Simulation summary

compound & space group & case & functional & remark & result \\
\hline
N$_4$Sr$_3$W & Pmn2$_1$, no. 31 & nitrogen on the tungsten site (NW) & HSE06 & - & transition level above valence band (+2/+1) 1.68 eV; transition level below conduction band (+2/+1) 1.45 eV \\
orthorhombic-I O$_2$Zr & Pbca, no. 61 & zirconium-site chromium (CrZr) & r²SCAN with HSE06 band edges & - & transition level above valence band (+2/+1) 0.97 eV; transition level below conduction band (+2/+1) 4.41 eV; transition level above valence band (+1/0) 1.35 eV; transition level below conduction band (+1/0) 4.03 eV; transition level above valence band (0/-1) 2.14 eV; transition level below conduction band (0/-1) 3.24 eV \\
rhombohedral DyFO & - & vacant dysprosium site (VDy) & r²SCAN with HSE06 band edges & 4f levels left out & transition level above valence band (-2/-3) 2.15 eV; transition level below conduction band (-2/-3) 4.51 eV \\
O$_4$SiZn$_2$ & I$\bar{4}$2d, no. 122 & native silicon interstitial (Si$_{\mathrm{i}}$) & HSE06 & further charges may be stable & transition level above valence band (+4/+2) 2.40 eV; transition level below conduction band (+4/+2) 2.33 eV; transition level above valence band (+2/0) 4.04 eV; transition level below conduction band (+2/0) 0.70 eV \\
sinoite (N$_2$OSi$_2$) & - & nitrogen-site phosphorus (PN) & HSE06 & further charges may be stable & transition level above valence band (+1/0) 0.78 eV; transition level below conduction band (+1/0) 5.81 eV; transition level above valence band (0/-2) 5.74 eV; transition level below conduction band (0/-2) 0.85 eV \\
ordered CaSe$_{0.2}$S$_{0.8}$ & C2/m, no. 12 & vacant sulfur site (VS), Wyckoff site 4i, x = 0.4, y = 0, z = 0.1 & DD-RSH-CAM & further charges may be stable & transition level above valence band (+2/+1) 2.00 eV; transition level below conduction band (+2/+1) 1.99 eV; transition level above valence band (+1/0) 3.04 eV; transition level below conduction band (+1/0) 0.96 eV \\
BaBi$_2$O$_4$ & C2/m, no. 12 & oxygen-site fluorine (FO), Wyckoff site 4i, x = 0.34, y = 0, z = 0.58 & r²SCAN+rVV10 with HSE06 band edges & - & transition level above valence band (+1/-1) 3.26 eV; transition level below conduction band (+1/-1) 0.46 eV \\
Ag2SnTe2Se & Cmc21 & Ag vacancy & HSE06 & - & transition level above valence band (0/-1) 0.08 eV; transition level below conduction band (0/-1) 0.45 eV \\
AlAsCdSe & R3m, no. 160 & aluminum on the cadmium site (AlCd) & HSE06 & - & transition level above valence band (+1/0) 1.99 eV; transition level below conduction band (+1/0) 0.02 eV \\
α-Al$_2$O$_3$ & - & molybdenum in an interstitial position (Mo$_{\mathrm{i}}$) & r²SCAN with HSE06 band edges & - & transition level above valence band (+2/+1) 5.22 eV; transition level below conduction band (+2/+1) 2.87 eV; transition level above valence band (+1/0) 6.08 eV; transition level below conduction band (+1/0) 2.02 eV; transition level above valence band (0/-2) 7.52 eV \\
AlLaO$_3$ & Cmcm, no. 63 & vacant oxygen site (VO), 8f site at (0, 0.31, 0.09) & r²SCAN with HSE06 band edges & - & transition level above valence band (+2/+1) 2.69 eV; transition level below conduction band (+2/+1) 3.39 eV; transition level above valence band (+1/0) 3.81 eV; transition level below conduction band (+1/0) 2.27 eV; transition level above valence band (0/-1) 5.68 eV; transition level below conduction band (0/-1) 0.40 eV \\
CaLu$_2$O$_4$ & Pnma, no. 62 & hydrogen in an interstitial position (H$_{\mathrm{i}}$) & r²SCAN with HSE06 band edges & further charges may be stable & transition level above valence band (+1/-1) 3.31 eV; transition level below conduction band (+1/-1) 2.04 eV \\
ClDyMoO$_4$ & C2/m, no. 12 & hydrogen in an interstitial position (H$_{\mathrm{i}}$) & r²SCAN with HSE06 band edges & 4f levels left out & transition level above valence band (+1/0) 2.70 eV; transition level below conduction band (+1/0) 1.10 eV; transition level above valence band (0/-1) 3.47 eV; transition level below conduction band (0/-1) 0.33 eV \\
ordered Mg$_{0.5}$Cd$_{0.25}$Zn$_{0.25}$S & I$\bar{4}$2m, no. 121 & magnesium-site aluminum (AlMg) & r²SCAN with HSE06 band edges & - & transition level above valence band (+1/0) 3.40 eV; transition level below conduction band (+1/0) 0.06 eV \\
brannerite-type O$_6$V$_2$Zn & - & vanadium-site molybdenum (Mo$_{\mathrm{V}}$) & DD-RSH-CAM & further charges may be stable & transition level above valence band (+1/0) 2.82 eV \\
layered perovskite BaIn$_2$La$_2$O$_7$ & - & indium-site tin (SnIn) & HSE06 & further charges may be stable & transition level above valence band (+1/0) 4.07 eV; transition level below conduction band (+1/0) 0.01 eV \\
monoclinic wolframite NbO$_4$Sc & - & vacant oxygen site (VO), 4g site at (0.28, 0.39, 0.06) & r²SCAN with HSE06 band edges & further charges may be stable & transition level above valence band (+2/+1) 3.57 eV; transition level below conduction band (+2/+1) 1.55 eV; transition level above valence band (+1/0) 3.85 eV; transition level below conduction band (+1/0) 1.28 eV \\
Cu2GaAlSe2S2 & C2 & N on S's site & r²SCAN with HSE06 band edges & further charges may be stable & transition level above valence band (0/-1) 0.46 eV; transition level below conduction band (0/-1) 1.71 eV \\
inverse spinel Zn2SnO4 & Imma & Al on Zn's site, site 4c at 0.25 0.25 0.25 & HSE06 & further charges may be stable & transition level above valence band (+1/0) 2.79 eV; transition level below conduction band (+1/0) 0.03 eV \\
GeSc$_2$Se$_4$ & Fd$\bar{3}$m, no. 227 & vacant scandium site (VSc) & r²SCAN+rVV10 with HSE06 band edges & - & transition level above valence band (0/-1) 0.01 eV; transition level below conduction band (0/-1) 1.23 eV; transition level above valence band (-1/-3) 0.30 eV; transition level below conduction band (-1/-3) 0.95 eV \\
Cu$_2$HfSeTe$_2$ & C2/m, no. 12 & hafnium-site aluminum (AlHf) & HSE06 & - & transition level above valence band (0/-1) 0.02 eV; transition level below conduction band (0/-1) 0.86 eV \\
pyrite-type PtP2 & Pa-3 & Se on P's site & r²SCAN with HSE06 band edges & further charges may be stable & transition level above valence band (+1/0) 1.55 eV; transition level below conduction band (+1/0) 0.13 eV \\
ordered CdTe$_{0.75}$Se$_{0.25}$ & P$\bar{4}$3m, no. 215 & cadmium-site indium (InCd) & HSE06 & - & transition level above valence band (+1/0) 1.43 eV; transition level below conduction band (+1/0) 0.01 eV \\
K2AuP & Cmcm & Sr on K's site & r²SCAN+rVV10 with HSE06 band edges & - & transition level above valence band (+1/0) 1.46 eV; transition level below conduction band (+1/0) 0.03 eV \\